Simulation summary

| compound | space group | system | functional | remark | result |
|---|---|---|---|---|---|
| SnCoMn2 | Imm2, #44 | - | r2SCAN | - | magnitude of m_s(Co) with SOC 1.81 μ_B |
| Bi2Mg2Sr | P-3m1, #164 | Bi-site vacancy, at the chemical potential limit most favorable to the defect | r2SCAN+rVV10 with HSE06 band edges | - | ΔH_f (E_F = E_VBM + E_g/2) 1.76 eV |
| GaNbTa2 | P4/mmm, #123 | - | r2SCAN | - | occupation n_5d per Ta atom 3.9; mean energy of the filled tantalum 5d states measured from the Fermi level -2.21 eV; occupation n_4d per Nb atom 4.4; mean energy of the filled niobium 4d states measured from the Fermi level -2.09 eV; occupation n_4s per Ga atom 1.0; mean energy of the filled gallium 4s states measured from the Fermi level -7.52 eV |
| KCo5S8 | C2/m | - | r2SCAN | - | formation energy relative to the convex hull 13 meV per atom; cohesive energy E_c 4.04 eV per atom; ρ 4.34 g/cm3 |
| In2Ba2Ge | C2/m, #12 | - | r2SCAN | - | Ba-5d N(E_F) per eV per Ba atom 0.46; In-5s N(E_F) per eV per In atom 0.025; In-5p N(E_F) per eV per In atom 0.41; Ge-4s N(E_F) per eV per Ge atom 0.021; Ge-4p N(E_F) per eV per Ge atom 0.16 |
| BaAuSb | P-6m2 | - | r2SCAN+rVV10 | - | density of states at the Fermi level 0.12 per eV per atom |
| MgScRhO4 | Imma | - | r2SCAN | - | mean force-constant self-term for Mg 183 N/m; mean force-constant self-term for Sc 256 N/m; mean force-constant self-term for Rh 462 N/m; mean force-constant self-term for O 220 N/m |
| Y2GaAs | Cmcm | - | r2SCAN | - | ħω_p (intraband, unscreened) 2.75 eV; minimum unscreened plasma energy over polarizations 1.18 eV; energy of the lowest plasmon mode 15.05 eV; absorptance averaged over the solar spectrum in the opaque limit 59 %; visible transmittance T_vis at a film thickness of 10 nm 34 %; width of the energy range where the principal components of Re ε differ in sign 0.18 eV |
| Ta0.77Y0.23Ox glass | - | - | r2SCAN with HSE06's shift | a learned potential made the glass | calculated Tauc bandgap E_g 4.765 eV; n (λ = 633 nm) 2.091 |
| SnPtSc2 | P2_1/m, #11 | - | r2SCAN | - | real part ε_1 of the complex permittivity for 633 nm light 0.36; Im(ε) at 633 nm 20 |
| RhAlSr2O6 | P6_3mc, #186 | - | r2SCAN | - | magnetic moment 0.20 μB/atom |
| Be5CdSe6 | P31m, #157 | carriers: holes | a model fitted to full electron-phonon transport (PBEsol, on bands fitted to HSE06's, with spin-orbit coupling) | - | maximum p-type power factor (direction-averaged, from a model fitted to full matrix elements) 7.9 μW/(cm K²) |
| Pd3PtSr2 | R-3m, #166 | +1.6% equibiaxial strain in (10-10) | r2SCAN | - | softest optical mode frequency at q = 0 (negative if unstable) 76.48 1/cm |
| Y2V2O7 | P-1 | (010) surface, ending in O over O and YV | r2SCAN+U | - | out-of-plane displacement of outer oxygen atoms (positive away from the slab centre) -0.07 Å |
| CaSr2Ba3Te6 | C2/m, #12 | - | r2SCAN+rVV10 | - | E_form -2.04 eV per atom |
| BeAs2 | C2/c, #15 | Sn at the As position, Wyckoff position 8f (0.24, 0.31, 0.25), at the chemical potential limit most favorable to the defect | r2SCAN with HSE06 band edges | - | E_form at the VBM (q = 0) 1.61 eV; E_form at the VBM (q = -1) 1.64 eV |
| Zn3Cu2Au3 | P-62m, #189 | - | r2SCAN | - | calculated energy gap 0.00 eV |
| Ga4PdRh3Y2 | C222, #21 | Zr at the Y position, 1/6 substitution | HSE06 | doubtful: it includes the strain energy of another functional's geometry | substitution energy 1.13 eV |
| CuGaSTe | I212121 | - | HSE06 | - | lattice constant a 5.677 Å; cell length b 5.775 Å; length of lattice vector c 11.26 Å; ρ 5.269 g/cm3; mean nearest-neighbour (NN) spacing 2.415 Å; average nearest-neighbor distance around S (CN = 4) 2.361 Å |
| Ag4Sc3Si4 | Immm, #71 | - | r2SCAN | - | stiffness matrix element C11 77.6 GPa; stiffness matrix element C12 90.0 GPa; stiffness matrix element C13 65.4 GPa; stiffness matrix element C22 192 GPa; stiffness matrix element C23 90.6 GPa; stiffness matrix element C33 179 GPa |
| AuAgPd | Cmmm, #65 | (100) face | r2SCAN | - | E_surf 1.31 J/m2 |
| Np2PtRbS4 | Cmcm, #63 | - | r2SCAN | - | Pt-5d N(E_F) per eV per Pt atom 0.65; Np-6d N(E_F) per eV per Np atom 0.091; Np-5f N(E_F) per eV per Np atom 0.54; S-3p N(E_F) per eV per S atom 0.15 |
| Sr2CuUO6 | C2/m | - | r2SCAN | - | hole effective mass along c 1.6 m_e; effective hole mass parallel to b 1.9 m_e |
| ordered CsSr0.5Ca0.5F3 | P4/mmm, #123 | - | r2SCAN | - | nearest-neighbour bond length d(Ca–F) 2.22 Å; nearest-neighbour bond length d(Sr–F) 2.33 Å; nearest-neighbour bond length d(Cs–F) 3.23 Å |